DFT results

glassy HfPbSiOx (Hf:Pb:Si = 65:25:10)
functional: r²SCAN+rVV10
remark: a learned potential made the glass
minimum thermal conductivity at 300 K (Cahill-Pohl model): 0.73 W/mK
Cahill–Pohl κ_min in the high-temperature limit: 0.78 W/mK
compressional wave velocity: 3.95 km/s
transverse sound velocity vt: 2.13 km/s

glassy Zn-In-Ga-O (cation ratio Zn:In:Ga = 46:32:22)
functional: r²SCAN+rVV10
remark: a learned potential made the glass
minimum thermal conductivity at 300 K (Cahill-Pohl model): 0.93 W/mK
Cahill–Pohl κ_min in the high-temperature limit: 1.0 W/mK
compressional wave velocity: 5.05 km/s
transverse sound velocity vt: 2.52 km/s

glassy HfLaTiOx (Hf:La:Ti = 58:21:21)
functional: r²SCAN+rVV10
remark: a learned potential made the glass
minimum thermal conductivity at 300 K (Cahill-Pohl model): 0.86 W/mK
Cahill–Pohl κ_min in the high-temperature limit: 0.95 W/mK
compressional wave velocity: 4.74 km/s
transverse sound velocity vt: 2.36 km/s

glassy Ge–As–Te–Se (42 at.% Ge, 7 at.% As, 29 at.% Te and 22 at.% Se)
functional: r²SCAN+rVV10
remark: a learned potential made the glass; its conductivities tend to be high
minimum thermal conductivity at 300 K (Cahill-Pohl model): 0.31 W/mK
Cahill–Pohl κ_min in the high-temperature limit: 0.31 W/mK
compressional wave velocity: 2.56 km/s
transverse sound velocity vt: 1.39 km/s

glassy HfSiAlOx (Hf:Si:Al = 40:37:23)
functional: r²SCAN+rVV10
remark: a learned potential made the glass
minimum thermal conductivity at 300 K (Cahill-Pohl model): 1.0 W/mK
Cahill–Pohl κ_min in the high-temperature limit: 1.2 W/mK
compressional wave velocity: 5.31 km/s
transverse sound velocity vt: 2.93 km/s

glassy AlZrHfOx (Al:Zr:Hf = 58:35:7)
functional: r²SCAN+rVV10
remark: a learned potential made the glass
minimum thermal conductivity at 300 K (Cahill-Pohl model): 1.2 W/mK
Cahill–Pohl κ_min in the high-temperature limit: 1.5 W/mK
compressional wave velocity: 6.51 km/s
transverse sound velocity vt: 3.46 km/s

glassy ZnSiOx (Zn:Si = 70:30)
functional: r²SCAN+rVV10
remark: a learned potential made the glass
minimum thermal conductivity at 300 K (Cahill-Pohl model): 0.97 W/mK
Cahill–Pohl κ_min in the high-temperature limit: 1.1 W/mK
compressional wave velocity: 5.18 km/s
transverse sound velocity vt: 2.67 km/s

glassy LaHfOx (La:Hf = 60:40)
functional: r²SCAN+rVV10
remark: a learned potential made the glass
minimum thermal conductivity at 300 K (Cahill-Pohl model): 0.73 W/mK
Cahill–Pohl κ_min in the high-temperature limit: 0.79 W/mK
compressional wave velocity: 4.39 km/s
transverse sound velocity vt: 2.17 km/s

glassy TaTiBaOx (Ta:Ti:Ba = 75:15:10)
functional: r²SCAN+rVV10
remark: a learned potential made the glass
minimum thermal conductivity at 300 K (Cahill-Pohl model): 0.76 W/mK
Cahill–Pohl κ_min in the high-temperature limit: 0.82 W/mK
compressional wave velocity: 4.11 km/s
transverse sound velocity vt: 2.22 km/s

amorphous Zr47Al31Hf11Y11 oxide
functional: r²SCAN+rVV10
remark: a learned potential made the glass
minimum thermal conductivity at 300 K (Cahill-Pohl model): 1.1 W/mK
Cahill–Pohl κ_min in the high-temperature limit: 1.3 W/mK
compressional wave velocity: 5.98 km/s
transverse sound velocity vt: 3.17 km/s

glassy Ge–As–Se (18 at.% Ge, 40 at.% As and 42 at.% Se)
functional: r²SCAN+rVV10
remark: a learned potential made the glass; its conductivities tend to be high
minimum thermal conductivity at 300 K (Cahill-Pohl model): 0.31 W/mK
Cahill–Pohl κ_min in the high-temperature limit: 0.31 W/mK
compressional wave velocity: 2.47 km/s
transverse sound velocity vt: 1.35 km/s

glassy Ge–Si–As–Se (9 at.% Ge, 10 at.% Si, 27 at.% As and 54 at.% Se)
functional: r²SCAN+rVV10
remark: a learned potential made the glass; its conductivities tend to be high
minimum thermal conductivity at 300 K (Cahill-Pohl model): 0.27 W/mK
Cahill–Pohl κ_min in the high-temperature limit: 0.28 W/mK
compressional wave velocity: 2.27 km/s
transverse sound velocity vt: 1.23 km/s